DFT results

formula	symmetry	method	result
scandium manganese silicide (ScMn2Si2)	I4/mmm	DFT (r2SCAN)	magnetic moment 0.00 μB per formula unit
TlCu3In6SnTe13	R3	r2SCAN+rVV10	net moment per formula unit 0.00 μB